Calculations on WRu3 intermetallic (Pmm2) with r2SCAN yield a mass per unit volume of 14.36 g/cm3, a mean nearest-neighbour distance of 2.675 Å, an a of 2.759 Å, a unit-cell parameter b of 4.337 Å, a lattice constant c of 4.708 Å and a d_min(W–any atom) of 2.684 Å.
Calculations on BiScO4 (bismuth scandium oxide) (P2/c) with r2SCAN yield a mass per unit volume of 6.97 g/cm3, a signed distance to the hull of all other phases (positive above) of 25 meV per atom and a crystal binding energy relative to isolated atoms of 5.06 eV per atom.
With PBEsol, we obtain for CoBe3 intermetallic (Pm-3m) a mass per unit volume of 4.38 g/cm3, a signed distance to the hull of all other phases (positive above) of 48 meV per atom and a DOS at the Fermi level of 0.55 per eV per atom.
Calculations on CoGe3As6 (P-31m) (no spin) with r2SCAN yield a mass per unit volume of 5.44 g/cm3, a crystal binding energy relative to isolated atoms of 3.25 eV per atom and a DOS at the Fermi level of 0.438 per eV per atom.